According to hybrid DFT (HSE06), orthorhombic Bi2GeO5 (Cmc2_1) has a computed direct gap Eg^dir of 3.87 eV, a density of 7.96 g/cm^3 and an E_hull (compound itself excluded from the hull) of 20 meV per atom. Experiment gives Bi2GeO5 (orthorhombic, Cmc21) an optical gap of 3.35 eV (powder, nanostructure, from absorption edge near 370 nm, nanosheet microflowers, UV-vis diffuse reflectance).
According to hybrid DFT (HSE06), monoclinic niobium(V) bromide (NbBr5) (C2/m) has a computed direct gap Eg^dir of 2.40 eV.